First-principles data

tetragonal Y2Ge2O7(001) on top of cubic LaP(100) | r2SCAN+rVV10 | shortest distance across 2.33 Å
cubic VN(100) on top of zinc-blende AlSb(100) | r2SCAN+rVV10 | shortest distance across 1.89 Å | interface dipole -0.918 eV
P63/mmc Ho(10-11) on P3221 CaIr2P2(10-10) | r2SCAN+rVV10 | shortest distance across 2.65 Å | interface dipole -0.09 eV
Pm-3m ZrRu(100) on R-3m LiCoO2(10-14) | r2SCAN+rVV10 | shortest distance across 2.10 Å | interface dipole 0.81 eV
hexagonal Co(10-10) on top of tetragonal SrHCl(001) | r2SCAN+rVV10 | shortest distance across 2.35 Å | interface dipole 1.05 eV
P63/mmc Zn(0001) on P-3m1 CaI2(0001) | r2SCAN+rVV10 | shortest distance across 3.81 Å | interface dipole 0.317 eV
trigonal Ag2F(10-10) on top of rhombohedral InF3(01-12) | r2SCAN+rVV10 | shortest distance across 2.05 Å | interface dipole 0.147 eV
tetragonal CdSnAs2(100) on top of tetragonal Ga2Te5(121) | r2SCAN+rVV10 | shortest distance across 2.44 Å
hexagonal Ho(10-10) on top of tetragonal AlInP2(100) [zincblende (110)] | r2SCAN+rVV10 | shortest distance across 2.60 Å | interface dipole -1.08 eV
cubic YP(100) on top of cubic GaP(100), coincidence cell 2 | r2SCAN+rVV10 | shortest distance across 2.78 Å | interface dipole -1.04 eV
bcc Cr(110) on top of half-Heusler ZrCoBi(110) | r2SCAN+rVV10 | shortest distance across 2.60 Å | interface dipole 0.80 eV
P63/mmc Hf(0001) on P-3m1 PtS2(0001) | r2SCAN+rVV10 | shortest distance across 2.43 Å | interface dipole -0.628 eV
monoclinic Li3TaO4(001) on top of cubic MgAl2O4(100) | r2SCAN+rVV10 | shortest distance across 1.79 Å
orthorhombic YSi(001) on top of tetragonal KAgO(110) | r2SCAN+rVV10 | shortest distance across 2.14 Å | interface dipole 1.77 eV
L12 VRh3(110) on top of tetragonal CuAlS2(110) | r2SCAN+rVV10 | shortest distance across 2.33 Å | interface dipole -0.786 eV
orthorhombic Fe3Al2Si4(001) on top of orthorhombic AlGaN2(010) [wurtzite (10-10)] | r2SCAN+rVV10 | shortest distance across 1.88 Å | interface dipole -0.54 eV
rutile IrO2(100) on top of trirutile ZnSb2O6(100) | r2SCAN+rVV10 | shortest distance across 1.99 Å | interface dipole -0.33 eV
α-Ga(001) on top of trigonal MgBr2(0001) | r2SCAN+rVV10 | shortest distance across 3.49 Å | interface dipole 0.29 eV
Fm-3m Au(110) on Pnma CaMnO3(100) | r2SCAN+rVV10 | shortest distance across 2.06 Å | interface dipole -1.14 eV
TaN(11-20) [P-62m] on top of cubic ScAs(100) | r2SCAN+rVV10 | shortest distance across 1.93 Å
cubic YPd3(111) on top of rhombohedral MoS2(0001) | r2SCAN+rVV10 | shortest distance across 2.51 Å | interface dipole -0.79 eV
CsCl-type SmRh(100) on top of tetragonal ThOSe(001) | r2SCAN+rVV10 | shortest distance across 2.36 Å | interface dipole -0.78 eV
tetragonal TiAl3(101) on top of wurtz-stannite Cu2HgSiS4(010) | r2SCAN+rVV10 | shortest distance across 2.33 Å | interface dipole -0.273 eV
fcc Al(110) on top of delafossite CuCrO2(11-20), coincidence cell 3 | r2SCAN+rVV10 | shortest distance across 1.83 Å | interface dipole 0.677 eV